Formula & Functional & Result \\
\hline
Pmmn RuB2(001) on F-43m ZnS(110), fit 2 & r2SCAN+rVV10 & shortest distance across 2.36 Å; interface dipole -1.31 eV \\
film of cubic Si(111) on InSe(0001) (P-6m2) & r2SCAN+rVV10 & shortest distance across 2.33 Å \\
film of tetragonal Sn(100) on tetragonal MnF2(101) & r2SCAN+rVV10 & shortest distance across 2.64 Å; interface dipole -0.19 eV \\
film of fcc Cu(111) on monoclinic ZrSe3(001) & r2SCAN+rVV10 & shortest distance across 2.49 Å; interface dipole 0.0409 eV \\
film of SiO2(100) (P41212) on monoclinic TiS3(001) & r2SCAN+rVV10 & shortest distance across 2.26 Å \\
film of rock-salt GdSb(100) on cubic Y3Al5O12(100) & r2SCAN+rVV10 & shortest distance across 2.12 Å; interface dipole 0.84 eV \\
film of hexagonal TaSi2(0001) on monoclinic Te2O5(10-1) & r2SCAN+rVV10 & shortest distance across 1.65 Å; interface dipole -0.91 eV \\
Cmcm ZrSi2(001) on Pnma Ca2Ge(001) & r2SCAN+rVV10 & shortest distance across 2.60 Å; interface dipole 1.82 eV \\
film of rhombohedral GeSb2Te4(0001) on rhombohedral B(10-11) & r2SCAN+rVV10 & shortest distance across 2.29 Å \\
P63/mmc Ti(10-11) on Pm-3m BaSnO3(110), fit 3 & r2SCAN+rVV10 & shortest distance across 1.94 Å; interface dipole -0.167 eV \\
film of hexagonal Ru(0001) on orthorhombic Sr2Si(010) & r2SCAN+rVV10 & shortest distance across 2.45 Å; interface dipole 2.86 eV \\
Im-3m W(110) on P63/mmc SrIn2P2(0001) & r2SCAN+rVV10 & shortest distance across 2.74 Å; interface dipole 0.377 eV \\